First-principles data

Compound, Space group, Functional, Result
CsPuRuO6, P-1, DFT (r2SCAN), electron effective mass at 15° from the normal to the bc plane 0.85 m0; conduction-band effective mass at 12° to the b direction 1.8 m0; electron effective mass me* at 10° from the (001) normal 4.6 m0
C13H19NO4, P21, r²SCAN+rVV10, electron effective mass along b 4.1 m0; electron effective mass at 15° from the normal to the bc plane 38 m0
Ba1 F1 H1 Se1, #38, DFT (r2SCAN), electron effective mass along b 0.37 m0; electron mass parallel to the c-axis 0.38 m0; effective electron mass in the a direction 0.91 m0
ZrTiO4, I41/a, DFT (r2SCAN), electron effective mass in the ab plane 1.8 m0